Computed values

film of Ag2SO4(001) on GeSb2Te4(0001)
functional: r²SCAN+rVV10 with HSE06 band edges
valence band offset (Ag2SO4 relative to GeSb2Te4): -1.60 eV